compound; symmetry; system; theory; result
GaBP2; P3m1, trigonal; at 6 GPa; DFT-LDA; cell volume per atom 15 A^3/atom
hcp Cd; P63/mmc; -; GGA-PBEsol; "in-plane ρλ product 12.43 10⁻¹⁶ Ω m²; ρ × λ parallel to the c axis 10.67 10⁻¹⁶ Ω m²"
Al2AsP; R-3m; -; GGA-PBE; cell volume per atom 17 A^3/atom
NbRuRhGa; P4mm, tetragonal; -; r2SCAN+D3(BJ); formation energy -0.5 eV atom⁻¹